We ran r²SCAN on MgPdAg2 (P4/mmm, #123) and found that its partial DOS of Pd 4d states at EF per eV and Pd atom is 0.12 and its partial DOS of Ag 4d states at EF per eV and Ag atom is 0.033. When HfCu2 (I4/mmm) is calculated with r²SCAN, the partial DOS of Hf 5d states at EF per eV and Hf atom is 1.03 and the partial DOS of Cu 3d states at EF per eV and Cu atom is 0.10. We ran r²SCAN on MnPtZn4 (P21/m) and found that its partial DOS of Mn 3d states at EF per eV and Mn atom is 0.56, its partial DOS of Pt 5d states at EF per eV and Pt atom is 0.16 and its partial DOS of Zn 3d states at EF per eV and Zn atom is 0.007. We ran r²SCAN on La5Fe2Ag (I4/mcm, #140) and found that its partial DOS of La 5d states at EF per eV and La atom is 1.00, its partial DOS of La 4f states at EF per eV and La atom is 0.11, its partial DOS of Fe 3d states at EF per eV and Fe atom is 0.66 and its partial DOS of Ag 4d states at EF per eV and Ag atom is 0.040. We ran r²SCAN on Ti3TaC2 (R-3m, #166) and found that its partial DOS of Ti 3d states at EF per eV and Ti atom is 1.05, its partial DOS of Ta 5d states at EF per eV and Ta atom is 0.67 and its partial DOS of C 2p states at EF per eV and C atom is 0.083. When BaRh3Si2 (Imma, #74) is calculated with r²SCAN, the partial DOS of Ba 5d states at EF per eV and Ba atom is 0.15, the partial DOS of Rh 4d states at EF per eV and Rh atom is 0.34 and the partial DOS of Si 3p states at EF per eV and Si atom is 0.28. We ran r²SCAN on Y3Rh2IrSn3 (P-62m) and found that its partial DOS of Y 4d states at EF per eV and Y atom is 0.98, its partial DOS of Rh 4d states at EF per eV and Rh atom is 0.69, its partial DOS of Ir 5d states at EF per eV and Ir atom is 0.58, its partial DOS of Sn 5s states at EF per eV and Sn atom is 0.021 and its partial DOS of Sn 5p states at EF per eV and Sn atom is 0.97. When Mg6AgSn5 (Cmmm) is calculated with r²SCAN, the partial DOS of Ag 4d states at EF per eV and Ag atom is 0.039, the partial DOS of Sn 5s states at EF per eV and Sn atom is 0.051 and the partial DOS of Sn 5p states at EF per eV and Sn atom is 0.41.